Simulation summary

## Y2FeSn6 (space group Cmmm)
r²SCAN results
electronic DOS at the Fermi energy: 0.39 per eV per atom

## AgCu3Ca4 (space group Pmm2)
r²SCAN results
electronic DOS at the Fermi energy: 0.53 per eV per atom

## Al2AuPdSr (space group P4/nmm)
r²SCAN results
electronic DOS at the Fermi energy: 0.52 per eV per atom

## Tl3Ho5 (space group P6_3/mcm)
r²SCAN results
electronic DOS at the Fermi energy: 1.03 per eV per atom

## Ga3ZnCu4Sr2 (space group P-4m2)
r²SCAN results
electronic DOS at the Fermi energy: 0.48 per eV per atom

## Zn2PtCaGe (space group Imm2)
r²SCAN results
electronic DOS at the Fermi energy: 0.43 per eV per atom

## Fe2Si (space group P-62m)
r²SCAN results
electronic DOS at the Fermi energy: 0.42 per eV per atom

## Sn2Sr6NS (space group Fm-3m)
r2SCAN+rVV10 results
electronic DOS at the Fermi energy: 0.60 per eV per atom

## Y3Ba2Te6 (space group C2/m)
r2SCAN+rVV10 results
electronic DOS at the Fermi energy: 0.30 per eV per atom

## SnGaAu (space group P-1)
r²SCAN results
electronic DOS at the Fermi energy: 0.31 per eV per atom

## ordered Mg1.5Zn0.5Au (space group P4/mmm)
r²SCAN results
electronic DOS at the Fermi energy: 0.27 per eV per atom

## NbPtCu (space group P-6m2)
r²SCAN results
electronic DOS at the Fermi energy: 0.65 per eV per atom

## Ga5CoSc6 (space group Cmmm)
r²SCAN results
electronic DOS at the Fermi energy: 0.45 per eV per atom

## PtHf4N2 (space group Cmcm)
r²SCAN results
electronic DOS at the Fermi energy: 0.43 per eV per atom

## ordered ZrSiSe0.5S0.5 (space group P4mm)
r²SCAN results
electronic DOS at the Fermi energy: 0.097 per eV per atom

## Au7Al (space group Fm-3m)
r²SCAN results
electronic DOS at the Fermi energy: 0.28 per eV per atom